r2SCAN+rVV10 predicts that orthorhombic CsBi2CuS4 (cesium bismuth copper sulfide) (Cmc21, no. 36) has a Pugh ratio (K/G) of 1.56, a longitudinal sound velocity of 3.09 km/s, a transverse sound velocity of 1.82 km/s, a mean sound velocity v_m of 2.01 km/s, a Debye characteristic temperature of 203 K and a κ_min of 0.43 W/m·K.
r²SCAN gives rhombohedral CuCo2FeCr8S16 (R3m, no. 160) a Pugh ratio (K/G) of 2.01, a longitudinal sound velocity of 6.25 km/s, a transverse sound velocity of 3.42 km/s, a mean sound velocity v_m of 3.81 km/s, a Debye characteristic temperature of 438 K and a κ_min of 1.1 W/m·K.
r²SCAN gives ZrTaNb4 (C2/m) (remark: metallic, and in good metals electrons carry most of the heat) a Pugh ratio (K/G) of 6.29, a longitudinal sound velocity of 4.45 km/s, a transverse sound velocity of 1.61 km/s, a mean sound velocity v_m of 1.83 km/s, a Debye characteristic temperature of 205 K and a κ_min of 0.60 W/m·K.
r²SCAN predicts that tetragonal SrPdCuP2 (strontium palladium copper phosphide) (I-4m2, no. 119) (remark: metallic, and in good metals electrons carry most of the heat) has a Pugh ratio (K/G) of 1.88, a longitudinal sound velocity of 5.32 km/s, a transverse sound velocity of 2.97 km/s, a mean sound velocity v_m of 3.31 km/s, a Debye characteristic temperature of 382 K and a κ_min of 0.94 W/m·K.
r²SCAN predicts that orthorhombic ScIrZn2 intermetallic (Pmmn, no. 59) (remark: metallic, and in good metals electrons carry most of the heat) has a Pugh ratio (K/G) of 3.60, a longitudinal sound velocity of 4.32 km/s, a transverse sound velocity of 1.95 km/s, a mean sound velocity v_m of 2.20 km/s, a Debye characteristic temperature of 264 K and a κ_min of 0.74 W/m·K.
r²SCAN predicts that monoclinic BaSr4Ca2 intermetallic (C2/m, no. 12) (remark: metallic, and in good metals electrons carry most of the heat) has a Pugh ratio (K/G) of 2.30, a longitudinal sound velocity of 2.75 km/s, a transverse sound velocity of 1.45 km/s, a mean sound velocity v_m of 1.62 km/s, a Debye characteristic temperature of 128 K and a κ_min of 0.22 W/m·K.
r²SCAN predicts that rhombohedral MgSn(CO3)2 (R-3, no. 148) has a Pugh ratio (K/G) of 2.44, a longitudinal sound velocity of 6.10 km/s, a transverse sound velocity of 3.14 km/s, a mean sound velocity v_m of 3.52 km/s, a Debye characteristic temperature of 465 K and a κ_min of 1.4 W/m·K.
r2SCAN+rVV10 predicts that tetragonal CaInSe2 (calcium indium selenide) (P4/mmm, no. 123) (remark: metallic, and in good metals electrons carry most of the heat) has a Pugh ratio (K/G) of 2.34, a longitudinal sound velocity of 4.17 km/s, a transverse sound velocity of 2.17 km/s, a mean sound velocity v_m of 2.43 km/s, a Debye characteristic temperature of 246 K and a κ_min of 0.55 W/m·K.